First-principles data

Formula, Symmetry, Method, Volume of the conventional unit cell (16 atoms) [Å³], Volume per atom [Å³]
Na₂CsPO₄, "I4̄2m, #121", DFT (PBEsol), 248.7, 15.55